Calculations on MnSbF2 (space group R-3m, No. 166) with r2SCAN+U+rVV10 yield a net spin moment of 1.25 μB/atom.

Calculations on Sn in place of Si at the interface of NiSi2(110) on Si(110) (1.59×10¹⁴ per cm²) with HSE (remark: an idealized interface; the same calculation in r2SCAN failed its lab check) yield a dopant segregation energy (interface minus Si bulk) of -0.21 eV, a segregation energy E_seg from the NiSi2 interior of -0.74 eV, a ΔE for impurity transfer (bulk Si → bulk NiSi2) of 0.52 eV and a ΔφBn, doped minus clean interface of -0.06 eV.

Calculations on a Te_Ge center in MgGeTeO6 (space group P-31c, No. 163) with HSE (remark: further charges may be stable) yield a double donor level (+2/+1) above Ev of 3.13 eV, a double donor level (+2/+1) below Ec of 1.60 eV, a donor level (+1/0) above Ev of 3.17 eV and a donor level (+1/0) below Ec of 1.56 eV.

Calculations on IrSF (space group R3m, No. 160) with r2SCAN+rVV10 yield a hole effective mass in the ab plane of 3.2 m0 and an effective mass of holes in the c direction of 0.44 m0.